Computed values

SrPtCuZn [R3m] / GGA-PBEsol / cell volume V (hexagonal axes): 251.2 Å³ / number of atoms in the cell: 12
WNiB2 [C2/m] / r²SCAN / cell volume V: 146.9 Å³ / number of formula units Z: 4
Ca2Rh3O7 [C2/m] / r²SCAN / cell volume V: 264.2 Å³ / number of atoms in the cell: 24 / volume per atom: 11.01 Å³
YNiSn4 [Cmmm] / r²SCAN / cell volume V: 558.0 Å³ / number of formula units Z: 4 / volume per atom: 23.25 Å³
Zn2SnSiO6 [R3] / MACE-MPA-0+D3(BJ) (machine-learned potential) / cell volume V (hexagonal axes): 311.1 Å³ / number of formula units Z: 3
chalcopyrite copper gallium selenide / DFT-LDA / cell volume V (16 atoms): 335.6 Å³
Ti3C2 [R-3c] / r²SCAN / cell volume V (hexagonal axes, 30 atoms): 358.5 Å³
CsHgTe2 [Cccm] / r2SCAN+rVV10 / cell volume V: 662.6 Å³ / number of atoms in the cell: 16